At the r2SCAN with HSE06 band edges level, N on O's site in Nd(IO3)3 [P21/c] (site 4e at 0.36 0.09 0.95) (remark: further charges may be stable) shows a zero phonon line (electron capture at charge 0) of 2.87 eV, a relaxation energy (electron capture at charge 0) of 0.97 eV, a mean phonon energy (electron capture at charge 0) of 52 meV, a lower bound on the Huang Rhys factor (electron capture at charge 0) of 18.5, a classical barrier to nonradiative capture (electron capture at charge 0) of 0.93 eV and an emission peak if radiative (electron capture at charge 0) of 1.90 eV. According to r2SCAN+rVV10 with HSE06 band edges, a C-for-Sb substitution in orthorhombic antimony selenide (4c site (0.36, 0.25, 0.96)) has a zero phonon line (hole capture at charge -1) of 1.25 eV, a relaxation energy (hole capture at charge -1) of 0.27 eV, a mean phonon energy (hole capture at charge -1) of 30 meV, a lower bound on the Huang Rhys factor (hole capture at charge -1) of 9.2, a classical barrier to nonradiative capture (hole capture at charge -1) of 0.89 eV and an emission peak if radiative (hole capture at charge -1) of 0.98 eV. At the r2SCAN with HSE06 band edges level, a Cl-for-O substitution in TmMoO$_4$F [C2/m] (Wyckoff position 4i (0.26, 0, 0.45)) (remark: further charges may be stable) shows a zero phonon line (hole capture at charge 0) of 3.61 eV, a relaxation energy (hole capture at charge 0) of 1.02 eV, a mean phonon energy (hole capture at charge 0) of 70 meV, a classical barrier to nonradiative capture (hole capture at charge 0) of 1.64 eV, an emission peak if radiative (hole capture at charge 0) of 2.59 eV and an emission width at 300 K (hole capture at charge 0) of 0.67 eV. According to r2SCAN with HSE06 band edges, a Nb-for-Hf substitution in ordered Hf$_{0.875}$Zr$_{0.125}$O$_2$ [P-1] (Wyckoff position 2i (0.33, 0.09, 0.97)) has a zero phonon line (hole capture at charge 0) of 3.65 eV, a relaxation energy (hole capture at charge 0) of 0.83 eV, a mean phonon energy (hole capture at charge 0) of 79 meV, a lower bound on the Huang Rhys factor (hole capture at charge 0) of 10.4 and an emission peak if radiative (hole capture at charge 0) of 2.83 eV. According to r2SCAN+rVV10 with HSE06 band edges, a N-for-Se substitution in Mg$_4$TeSe$_2$S [P-4m2] (remark: further charges may be stable) has a zero phonon line (electron capture at charge 0) of 2.00 eV. According to r2SCAN with HSE06 band edges, a Li-for-Mg substitution in magnesium tungsten oxide (Mg$_3$WO$_6$) [R-3] has a zero phonon line (electron capture at charge 0) of 3.37 eV, a relaxation energy (electron capture at charge 0) of 1.60 eV, a mean phonon energy (electron capture at charge 0) of 50 meV, a lower bound on the Huang Rhys factor (electron capture at charge 0) of 32.1, a classical barrier to nonradiative capture (electron capture at charge 0) of 0.49 eV and an emission peak if radiative (electron capture at charge 0) of 1.77 eV. According to r2SCAN+rVV10 with HSE06 band edges, Cs vacancy in Cs2CdSn3Se8 [P212121] (site 4a at 0.25 0.88 0.05) (remark: further charges may be stable) has a zero phonon line (electron capture at charge 0) of 1.53 eV, a relaxation energy (electron capture at charge 0) of 0.62 eV, a mean phonon energy (electron capture at charge 0) of 15 meV, a lower bound on the Huang Rhys factor (electron capture at charge 0) of 41.9, a classical barrier to nonradiative capture (electron capture at charge 0) of 0.33 eV and an emission peak if radiative (electron capture at charge 0) of 0.91 eV. According to r2SCAN with HSE06 band edges, an O vacancy in Tm$_4$O$_4$(BO$_3$)Cl [P2$_1$/c] (crystallographic site 4e, x/a = 0.08, y/b = 0.62, z/c = 0.59) (remark: further charges may be stable) has a zero phonon line (hole capture at charge +1) of 3.99 eV, a relaxation energy (hole capture at charge +1) of 1.41 eV, a mean phonon energy (hole capture at charge +1) of 45 meV, a lower bound on the Huang Rhys factor (hole capture at charge +1) of 31.7, a classical barrier to nonradiative capture (hole capture at charge +1) of 1.17 eV and an emission peak if radiative (hole capture at charge +1) of 2.57 eV. According to r2SCAN+rVV10 with HSE06 band edges, antisite Te on the Sb sublattice in ZnAlSbTe [R3m] has a zero phonon line (hole capture at charge -1) of 1.46 eV, a relaxation energy (hole capture at charge -1) of 0.28 eV, a mean phonon energy (hole capture at charge -1) of 18 meV, a lower bound on the Huang Rhys factor (hole capture at charge -1) of 15.2, a classical barrier to nonradiative capture (hole capture at charge -1) of 1.26 eV and an emission peak if radiative (hole capture at charge -1) of 1.19 eV. According to r2SCAN+rVV10 with HSE06 band edges, a N-for-Te substitution in calcium telluride (CaTe$_2$) [Pa-3] has a zero phonon line (electron capture at charge 0) of 1.74 eV, a relaxation energy (electron capture at charge 0) of 0.36 eV, a mean phonon energy (electron capture at charge 0) of 32 meV, a classical barrier to nonradiative capture (electron capture at charge 0) of 1.31 eV, an emission peak if radiative (electron capture at charge 0) of 1.38 eV and an emission width at 300 K (electron capture at charge 0) of 0.34 eV. According to r2SCAN+rVV10 with HSE06 band edges, a F-for-O substitution in K$_4$Ru$_2$OCl$_{10}$ (potassium μ-oxo-bis(pentachlororuthenate(IV))) [I4/mmm] has a zero phonon line (hole capture at charge 0) of 1.18 eV, a relaxation energy (hole capture at charge 0) of 0.21 eV, a mean phonon energy (hole capture at charge 0) of 31 meV, a lower bound on the Huang Rhys factor (hole capture at charge 0) of 6.7, a classical barrier to nonradiative capture (hole capture at charge 0) of 1.16 eV and an emission peak if radiative (hole capture at charge 0) of 0.98 eV. At the r2SCAN with HSE06 band edges level, an Ag vacancy in silver zinc fluoride (Ag$_2$Zn$_3$F$_8$) [C2/m] (remark: further charges may be stable; Its formation energy is below zero at every Fermi level, so either the crystal takes up this defect in bulk, or a competing phase that would limit it isn't listed) shows a zero phonon line (electron capture at charge 0) of 1.63 eV, a relaxation energy (electron capture at charge 0) of 1.43 eV, a mean phonon energy (electron capture at charge 0) of 43 meV, a lower bound on the Huang Rhys factor (electron capture at charge 0) of 32.9 and a classical barrier to nonradiative capture (electron capture at charge 0) of 0.01 eV. According to r2SCAN+rVV10 with HSE06 band edges, a Co-for-Ge substitution in Ge$_3$TeSe$_2$ [P3m1] (Wyckoff position 1b at (1/3, 2/3, 0.32)) has a zero phonon line (electron capture at charge 0) of 0.54 eV, a relaxation energy (electron capture at charge 0) of 0.09 eV, an emission peak if radiative (electron capture at charge 0) of 0.45 eV and an emission width at 300 K (electron capture at charge 0) of 0.16 eV. According to r2SCAN with HSE06 band edges, a vacant F site in BaTaF7 (barium tantalum fluoride) [Pa-3, no. 205] (crystallographic site 24d, x/a = 0.1, y/b = 0.13, z/c = 0.77) has a zero phonon line (hole capture at charge 0) of 6.63 eV, a relaxation energy (hole capture at charge 0) of 1.96 eV, an emission peak if radiative (hole capture at charge 0) of 4.67 eV and an emission width at 300 K (hole capture at charge 0) of 0.83 eV. At the r2SCAN with HSE06 band edges level, a N-for-O substitution in barium platinum zirconium oxide (Ba$_2$PtZrO$_6$) [Fm-3m] shows a zero phonon line (hole capture at charge -1) of 1.71 eV, a relaxation energy (hole capture at charge -1) of 0.64 eV, a mean phonon energy (hole capture at charge -1) of 56 meV, a lower bound on the Huang Rhys factor (hole capture at charge -1) of 11.5, a classical barrier to nonradiative capture (hole capture at charge -1) of 0.44 eV and an emission peak if radiative (hole capture at charge -1) of 1.07 eV. According to r2SCAN+rVV10 with HSE06 band edges, a vanadium-for-Zr substitution in K2NiF4-type Ba$_2$ZrS$_4$ (remark: The perfect crystal gains by a distortion that a defect or a carrier set off in another calculation, so it is probably unstable at 0 K, and these numbers are for the undistorted form) has a zero phonon line (electron capture at charge +1) of 0.74 eV, a relaxation energy (electron capture at charge +1) of 0.58 eV, a mean phonon energy (electron capture at charge +1) of 34 meV, a lower bound on the Huang Rhys factor (electron capture at charge +1) of 17.3 and a classical barrier to nonradiative capture (electron capture at charge +1) of 0.01 eV.